Q: What does r2SCAN+rVV10 with HSE06 band edges give for Li on Zn's site in Zn3In2Se6 (R3) (remark: further charges may be stable)?
A: The 0–0 transition energy for electron capture starting from charge state 0 is 1.23 eV, the relaxation energy for electron capture in charge state 0 is 0.41 eV, the average phonon energy for electron capture in charge state 0 is 23 meV, the lower bound on the Huang–Rhys factor S for electron capture in charge state 0 is 17.9, the classical electron capture barrier ΔEb (initial charge 0) is 0.41 eV and the PL peak position for radiative electron capture by the 0 charge state is 0.82 eV.

Task: estimate the r2SCAN with HSE06 band edges result for Pb on Tl's site in TlHCO2 (Pnna).
Answer: zero-phonon energy for hole capture at a centre of charge 0 3.39 eV, dFC (hole capture, initial charge state 0) 1.19 eV, ⟨ħω⟩ (h⁺ capture, initial q = 0) 41 meV, emission maximum assuming radiative hole capture by a center of charge 0 2.20 eV and full width at half maximum of the emission band at room temperature for hole capture at charge 0 0.64 eV

Task: estimate the r2SCAN with HSE06 band edges result for Mn on the Te site in orthorhombic tellurium dioxide (Fdd2).
Answer: zero-phonon energy for hole capture at a centre of charge -2 2.46 eV, dFC (hole capture, initial charge state -2) 1.13 eV, ⟨ħω⟩ (h⁺ capture, initial q = -2) 57 meV, lower limit of the Huang-Rhys parameter for hole capture at q = -2 19.8, classical hole capture barrier from the configuration coordinate diagram (initial charge -2) 0.39 eV and emission maximum assuming radiative hole capture by a center of charge -2 1.33 eV

Task: estimate the r2SCAN with HSE06 band edges result for Rb vacancy in Rb2MoO2F4 (Ama2) (site 4b at 0.25 0.05 0) (remark: further charges may be stable).
Answer: 0–0 transition energy for electron capture starting from charge state 0 3.34 eV, relaxation energy for electron capture in charge state 0 1.68 eV, average phonon energy for electron capture in charge state 0 54 meV, lower bound on the Huang–Rhys factor S for electron capture in charge state 0 31.1, classical electron capture barrier ΔEb (initial charge 0) 0.41 eV and PL peak position for radiative electron capture by the 0 charge state 1.66 eV

Q: What does r2SCAN with HSE06 band edges give for Zr on the Lu site in rhombohedral Lu3ScO6 (R-3)?
A: The zero-phonon energy for hole capture at a centre of charge 0 is 5.02 eV, the dFC (hole capture, initial charge state 0) is 0.95 eV, the ⟨ħω⟩ (h⁺ capture, initial q = 0) is 68 meV, the lower limit of the Huang-Rhys parameter for hole capture at q = 0 is 14.0, the classical hole capture barrier from the configuration coordinate diagram (initial charge 0) is 4.38 eV and the emission maximum assuming radiative hole capture by a center of charge 0 is 4.07 eV.

Q: What does r2SCAN with HSE06 band edges give for S on the F site in rhombohedral lithium hexafluoroantimonate (R-3) (remark: further charges may be stable)?
A: The zero-phonon energy for hole capture at a centre of charge -1 is 5.92 eV, the dFC (hole capture, initial charge state -1) is 1.29 eV, the ⟨ħω⟩ (h⁺ capture, initial q = -1) is 53 meV, the lower limit of the Huang-Rhys parameter for hole capture at q = -1 is 24.3, the classical hole capture barrier from the configuration coordinate diagram (initial charge -1) is 4.14 eV and the emission maximum assuming radiative hole capture by a center of charge -1 is 4.63 eV.

Q: What does r2SCAN with HSE06 band edges give for Fe on the Sr site in tausonite (strontium titanate) (remark: The perfect crystal gains by a distortion that a defect or a carrier set off in another calculation, so it is probably unstable at 0 K, and these numbers are for the undistorted form)?
A: The 0–0 transition energy for electron capture starting from charge state +2 is 2.12 eV, the relaxation energy for electron capture in charge state +2 is 1.11 eV, the average phonon energy for electron capture in charge state +2 is 71 meV, the lower bound on the Huang–Rhys factor S for electron capture in charge state +2 is 15.7, the classical electron capture barrier ΔEb (initial charge +2) is 0.23 eV and the PL peak position for radiative electron capture by the +2 charge state is 1.01 eV.